Computed values

ZrAu4 intermetallic in I4/m, tetragonal | DFT-PBE | magnetic moment: 0.00 μB per formula unit
PbTi2SnO6 in P-1 | r2SCAN+rVV10 | total spin moment per formula unit: 0.00 μB
KCuHfSe3 in P21/m | DFT-r2SCAN | total magnetic moment: 0.00 μB per formula unit
Na2OsCl6 in R-3 | HSE12s (remark: other calculations of this phase find no net moment) | total spin moment per formula unit: 2.00 μB
Ce3Mn2N3P2 in I4/mmm, tetragonal | DFT-r2SCAN | total spin moment per formula unit: 1.12 μB
Ti3V intermetallic in Cmcm, orthorhombic | DFT-r2SCAN | total spin moment per formula unit: 0.00 μB
SmAg2Sn2 in I4/mmm | DFT-r2SCAN (remark: 4f moments left out) | net magnetic moment: 0.00 μB/formula unit
potassium protactinium plutonium selenide K3PaPu3Se8 in R-3m, rhombohedral | r2SCAN+rVV10 | magnetic moment: 16.00 μB per formula unit
La3Zn2Ge in P-3m1 | DFT-r2SCAN | magnetic moment per formula unit: 0.00 μB
Fe5Sn3 intermetallic in Cmmm, orthorhombic | DFT-PBEsol (remark: another spin order may be lower) | total magnetic moment: 9.34 μB/formula unit
FO7Ta3 in P2/m, monoclinic | r2SCAN+rVV10 | total magnetic moment per formula unit: 0.00 μB
CrSn4 intermetallic in Im-3m, cubic | DFT-PBEsol (remark: another spin order may be lower) | total magnetic moment: 2.55 μB/formula unit
YMn3In9 intermetallic in C2/m, monoclinic | DFT-r2SCAN (remark: another spin order may be lower) | magnetic moment: 10.72 μB/formula unit
rubidium indium uranium bromide RbIn2UBr8 in P2/m, monoclinic | r2SCAN+rVV10 | total spin moment: 0.00 μB/formula unit
Li2O4W-IV in C2/c, monoclinic | DFT-r2SCAN | magnetic moment per formula unit: 0.00 μB
Y2MnNiPb2 intermetallic in P-4m2, tetragonal | DFT-PBEsol (remark: another spin order may be lower) | total spin moment: 4.30 μB per formula unit
magnesium molybdenum oxide MgMo6O12 in R-3, rhombohedral | DFT-r2SCAN | magnetic moment: 0.00 μB per formula unit
beryllium nitride Be3N2 in R-3c, rhombohedral | DFT-r2SCAN | net magnetic moment: 0.00 μB per formula unit
Ti6RhGa intermetallic in P-6m2, hexagonal | DFT-r2SCAN | magnetic moment per formula unit: 0.93 μB
MnSn2 intermetallic in I4/mcm, tetragonal | DFT-PBEsol (remark: in its own antiferromagnetic order) | net moment: 0.00 μB/formula unit
Ag3TaSe4 in P-43m | r2SCANh | total magnetic moment: 0.00 μB per formula unit
FeLiO4Si in I-4, tetragonal | r2SCAN+rVV10 | magnetic moment per formula unit: 0.00 μB
yttrium rhodium iridium silicide YRhIrSi2 in P4/nmm, tetragonal | DFT-r2SCAN | magnetic moment per formula unit: 0.00 μB
AsB2NaO6 in R-3, rhombohedral | DFT-r2SCAN | net magnetic moment: 0.00 μB/formula unit